Computed values

[r2SCAN+rVV10] K2TiI4Cl2 in C2/m, no. 12: mh* (∥ b) = 0.53 m_e, hole effective mass along c = 0.68 m_e, mh* (⊥ bc plane) = 7.2 m_e
[HSE06 + spin-orbit coupling] Ge0.96875Sn0.03125/Si0.75Ge0.25 heterostructure grown on Si0.75Ge0.25(001): barrier height for electrons going from the first layer to the second layer = -0.327 eV, barrier height for holes going from the first layer to the second layer = 0.854 eV, theoretical Eg(first layer) = 0.493 eV, theoretical Eg(second layer) = 1.02 eV
[SevenNet-l3i5 (machine-learned potential)] ZnInSbSe in R3m, no. 160 (remark: without LO-TO splitting): maximum zone-center phonon frequency (no LO-TO splitting) = 195 cm^-1
[MN12-SX] Hg3ZnSe2Te2 in R3m, on the lattice of Cd3ZnSe2Te2: theoretical electronic band gap = 0.00 eV
[r2SCAN+U] cubic perovskite KMnF3 in Pm-3m: Vzz at the K nucleus = 0.00 ×10²¹ V/m², Vzz at the Mn nucleus = 0.00 ×10²¹ V/m², Vzz at the F nucleus = 5.73 ×10²¹ V/m², quadrupole asymmetry parameter for fluorine = 0.00
[MACE-MPA-0 (machine-learned potential)] Pb3SiO6 in R-3, no. 148: lowest optical phonon frequency at Γ (imaginary shown as negative) = 68.44 cm^-1
[r²SCAN] Ti2CoAg in P4/mmm, no. 123: mean net atomic charge of Ti from Bader analysis = 1.17 e, mean net atomic charge of Co from Bader analysis = -1.42 e, mean net atomic charge of Ag from Bader analysis = -0.93 e
[GGA-PBEsol] MgFePdPt in Pmmm, 2 + 2 superlattice: ρ = 11.00 g/cm3, average distance from each atom to its closest neighbor = 2.661 Å, lattice constant a = 3.568 Å, b lattice parameter = 5.729 Å, lattice parameter c = 11.27 Å, mean interatomic distance between platinum and its 12 nearest neighbouring atoms = 2.736 Å
[HSE] heideite (FeTi2S4): theoretical electronic band gap = 0.38 eV
[r2SCAN with HSE06 band edges] β-LiAsSe2, cobalt at the lithium position (remark: further charges may be stable): (1+/2+) level relative to the valence band maximum = 0.09 eV, (1+/2+) level's depth below the conduction band minimum = 1.19 eV, (0/1+) level relative to the valence band maximum = 1.12 eV, (0/1+) level's depth below the conduction band minimum = 0.17 eV
[r2SCAN+rVV10] Sr3Ce2ZrP6 in C2/m, no. 12: valence-band separation Ev1 − Ev2 = 0.00 eV
[r²SCAN] CuZnRhF6 in P4_2nm, no. 102: me* in the ab plane = 1.5 m_e, effective electron mass in the c direction = 35 m_e